DFT results

PBEsol gives bromine replacing chlorine (2-fold site) in tetragonal perovskite CsSrCl3 (1 in 18) a calculated largest Eg near the Fermi energy of 5.080 eV and a calculated energy of the lowest unoccupied state relative to the highest occupied state of 5.080 eV.
HSE06 predicts that orthorhombic CaF2 has a calculated largest Eg near the Fermi energy of 9.832 eV and a calculated energy of the lowest unoccupied state relative to the highest occupied state of 9.832 eV. When CaF2 (fluorite, Fm-3m) is measured, the band gap is 12.2 eV (low temperature).
DD-r²SCANH predicts that nickel replacing lithium in lithium barium zirconium sulfide (Li2Ba2ZrS5) (No. 12) (1 in 6) has a calculated largest Eg near the Fermi energy of 1.624 eV, a calculated energy of the lowest unoccupied state relative to the highest occupied state of 1.624 eV, a total magnetic moment per cell of 1 μB and a largest single-site spin moment (m_max) of 0.993 μB.
GAM predicts that In substituting for Cu in chalcopyrite CuBSe2 (I-42d) (1 in 10) has a calculated largest Eg near the Fermi energy of 0.918 eV and a calculated energy of the lowest unoccupied state relative to the highest occupied state of 0.520 eV.
HSE06 predicts that sulfur replacing oxygen (site 2 of 6) in Ca4LaB3O10 (No. 8) (3.33% S) has a calculated largest Eg near the Fermi energy of 5.751 eV and a calculated energy of the lowest unoccupied state relative to the highest occupied state of 5.751 eV.
HSE06 predicts that In4GaP4As (No. 119) has a calculated largest Eg near the Fermi energy of 1.224 eV and a calculated energy of the lowest unoccupied state relative to the highest occupied state of 1.224 eV.
DD-r²SCANH gives platinum replacing nickel in magnesium nickel oxide (Mg2NiO4) (No. 74) (1 in 4) a calculated largest Eg near the Fermi energy of 1.864 eV and a calculated energy of the lowest unoccupied state relative to the highest occupied state of 1.864 eV.
mBEEF gives boron replacing silicon (site 1 of 4) in ordered Sn0.2Si0.8C (No. 156) (1 in 16) a calculated largest Eg near the Fermi energy of 1.545 eV and a calculated energy of the lowest unoccupied state relative to the highest occupied state of 0.000 eV.
HSE06 gives a neutral selenium monovacancy (site 4 of 4) in magnesium lead selenide (Mg2Pb5Se7) (No. 2) (28-atom cell) a calculated largest Eg near the Fermi energy of 0.647 eV and a calculated energy of the lowest unoccupied state relative to the highest occupied state of 0.647 eV.
HSE06 predicts that a neutral silver antisite on the niobium site in Ag3NbSe2Te2 (No. 35) (32-atom cell) (remark: doubtful: the moment doesn't fit the electron count, so bands are partly filled on this k-mesh) has a calculated largest Eg near the Fermi energy of 1.084 eV, a calculated energy of the lowest unoccupied state relative to the highest occupied state of 0.000 eV, a total magnetic moment per cell of 2.75 μB and a largest single-site spin moment (m_max) of 0.394 μB.
HSE06 gives a neutral Zn vacancy (site 2 of 6) in MgZn6Se5Te2 (R3m) (42-atom cell) (remark: doubtful: the moment doesn't fit the electron count, so bands are partly filled on this k-mesh) a calculated largest Eg near the Fermi energy of 0.655 eV, a calculated energy of the lowest unoccupied state relative to the highest occupied state of 0.000 eV, a total magnetic moment per cell of 0.500 μB and a largest single-site spin moment (m_max) of 0.123 μB.
HSE06 predicts that a neutral phosphorus antisite on the aluminum site (site 3 of 3) in InAl3P3As (No. 8) (48-atom cell) has a calculated largest Eg near the Fermi energy of 1.122 eV and a calculated energy of the lowest unoccupied state relative to the highest occupied state of 0.590 eV.